{"formula": "Au₂CaSrBa", "sg": "C2/m, No. 12", "xc": "r²SCAN", "unscreened Drude plasma frequency ħω_p [eV]": 2.35, "minimum unscreened plasma energy over polarizations [eV]": 2.13, "lowest bulk plasmon energy [eV]": 3.00, "width of the transparency window above the plasmon [eV]": 0.00, "LSPR quality factor −ε′/ε″ (λ = 633 nm)": 1.1, "solar absorptance at zero transmittance [%]": 36}
{"formula": "Ru₆ScY₅", "sg": "Immm, No. 71", "xc": "r²SCAN", "unscreened Drude plasma frequency ħω_p [eV]": 6.18, "minimum unscreened plasma energy over polarizations [eV]": 5.88, "lowest bulk plasmon energy [eV]": 11.68, "solar absorptance at zero transmittance [%]": 40, "T_vis of a 10 nm film [%]": 38, "bandwidth of hyperbolic dispersion [eV]": 0.00}
{"formula": "Li5Au5Ge2", "sg": "R-3m", "xc": "r²SCAN", "unscreened Drude plasma frequency ħω_p [eV]": 4.64, "minimum unscreened plasma energy over polarizations [eV]": 2.79, "lowest bulk plasmon energy [eV]": 10.52, "LSPR quality factor −ε′/ε″ (λ = 633 nm)": 0.37, "solar absorptance at zero transmittance [%]": 39, "T_vis of a 10 nm film [%]": 29}